r2SCAN run on orthorhombic ZrAu2Pt2O5 in Pmn2_1 finished: unit cell volume = 267.2 Å³, number of atoms in the cell = 20
MACE-MPA-0 (machine-learned potential) run on Eu2SeTe in P4/mmm finished: unit cell volume = 127.7 Å³, number of formula units Z = 1